DFT results

Ba2CuNi3P8 (space group P-4m2, no. 115) was studied in DFT (r2SCAN), where its unit cell volume (Z = 1) equals 249.1 Å³.